{"compound": "TiRu2MoN4", "space_group": "No. 164", "method": "r²SCAN", "unit cell volume [Å³]": 79.69, "number of atoms in the cell": 8}
{"compound": "NpFe4Al8", "space_group": "No. 139", "method": "r²SCAN", "unit cell volume [Å³]": 381.9, "number of formula units Z": 2}
{"compound": "C6Al2Cl10N2S4", "space_group": "No. 2", "method": "PET-OMAD-S+D3(BJ) (machine-learned potential)", "unit cell volume [Å³]": 493.3, "number of atoms in the cell": 24, "volume per atom [Å³]": 20.55}
{"compound": "Hf2Ti3Ni2", "space_group": "No. 12", "method": "r²SCAN", "unit cell volume (14 atoms) [Å³]": 233.9, "volume per atom [Å³]": 16.71}